Simulation summary

## Mo2 S3 Se1 (P3m1)
DFT-LDA results
unit cell volume: 104.8 Å³
number of formula units Z: 1
volume per atom: 17.46 Å³

## Cu4 Ge2 Mg3 (P$\bar{6}$2m)
r2SCAN meta-GGA results
cell volume V (Z = 1): 139.1 Å³